* iron aluminum germanide FeAlGe (space group P4_2/mmc, No. 131): TPSS (remark: doubtful: it includes the strain energy of another functional's geometry) formation enthalpy -0.15 eV atom⁻¹
* cubic thallium(I) iodide: DFT (LDA) formation enthalpy -0.53 eV atom⁻¹ [experimental value: TlI (Cmcm): formation enthalpy = -123.8 kJ/mol (298 K)]
* InAl7As7Sb (space group Cm, No. 8): mBEEF (remark: doubtful: it includes the strain energy of another functional's geometry) formation enthalpy -0.57 eV atom⁻¹
* BaMgAu2V2O8 (space group P-3, No. 147): DFT (PBEsol) formation enthalpy -1.99 eV atom⁻¹
* Y2RuGeSi (space group C2/m): DFT (r2SCAN) formation enthalpy -0.95 eV atom⁻¹
* magnesium palladium vanadium oxide MgPdV2O6 (space group P-1, No. 2): r2SCAN+U formation enthalpy -2.05 eV atom⁻¹
* monoclinic TlGaSe2 (space group C2/c): vdW-DF3-opt2 (remark: it relaxed far from the starting structure) formation enthalpy -0.54 eV atom⁻¹
* K2GeSeTe (space group P2_1/m, No. 11): DFT (r2SCAN) formation enthalpy -0.88 eV atom⁻¹
* LuAu2 (space group I4/mmm): revPBE+D3 formation enthalpy -0.85 eV atom⁻¹
* BaPbGa2Al2Se8 (space group P422): PET-MAD-S 1.6 (machine-learned potential) formation enthalpy -1.11 eV atom⁻¹
* CaF2 (space group Pn-3m): DFT (r2SCAN) formation enthalpy -3.87 eV atom⁻¹ [experimental value: CaF2 (Fm-3m): formation enthalpy = -1228 kJ/mol (298 K)]
* barium plutonium titanium oxide BaPuTi2O6 (space group P4/mmm, No. 123): r2SCAN+U formation enthalpy -3.38 eV atom⁻¹
* KOs2O6 (space group Fd-3m): HSE06, corrected for spin-orbit coupling formation enthalpy -1.09 eV atom⁻¹
* barium copper sulfur fluoride (space group P4/nmm, No. 129): DFT (r2SCAN) formation enthalpy -2.28 eV atom⁻¹
* NdCuSi (space group P4/nmm): BEEF-vdW (remark: doubtful: the cell isn't fully relaxed) formation enthalpy -0.49 eV atom⁻¹
* Nb2NiSe4S2 (space group C2/m, No. 12): r2SCAN+rVV10 formation enthalpy -0.86 eV atom⁻¹